Computed values

rhombohedral Cr2VWMn4 [R-3m]; PET-OMat-S (machine-learned potential); unit cell volume (hexagonal axes) 286.3 Å³; number of atoms in the cell 24; volume per atom 11.93 Å³
1T-ZrS2; PBE+D3; volume of the unit cell 65.43 Å³; number of atoms in the cell 3; volume per atom 21.81 Å³
Ti4NbGa3 [I4/mmm]; DFT-r2SCAN; cell volume V 255.2 Å³; number of atoms in the cell 16
monoclinic CF4 [C2/c]; r2SCAN+rVV10+SOC; unit cell volume 237.6 Å³; number of atoms in the cell 20
hexagonal KNbS2 [P63/mmc]; DFT-r2SCAN; unit cell volume (Z = 2) 161.4 Å³
tetragonal PbVO2Se [P4/mmm]; DFT (LDA); unit cell volume (5 atoms) 74.80 Å³
ilmenite-type LiTaO3; DFT-PBE; conventional cell volume (hexagonal axes, 30 atoms) 346.6 Å³
Sr2SI2 [Ibam]; DFT-PBE; volume of the unit cell 816.5 Å³; number of formula units Z 4
tetragonal Ti4Cr [I4/m]; BLYP; volume of the conventional unit cell (Z = 2) 165.0 Å³
trigonal TiSnSe4 [P3m1]; DFT (LDA); unit cell volume (Z = 1) 138.3 Å³
orthorhombic Si5C [Imm2]; PET-OMat-S (machine-learned potential); cell volume V 198.0 Å³; number of formula units Z 2
molybdomenite (PbSeO3); DFT-r2SCAN; unit cell volume 159.8 Å³; number of atoms in the cell 10
monoclinic Rb2Sr2W3O12 [C2]; DFT-r2SCAN; unit-cell volume (38 atoms) 715.9 Å³; volume per atom 18.84 Å³
orthorhombic Mg4CuSe5 [Immm]; DFT-PBEsol; conventional cell volume 389.2 Å³; number of formula units Z 2
rhombohedral CrGeO2 [R-3m]; PET-OMat-S (machine-learned potential); unit-cell volume (hexagonal axes) 149.9 Å³; number of atoms in the cell 12
LiGaGe [F-43m]; DFT (LDA); conventional cell volume (12 atoms) 204.7 Å³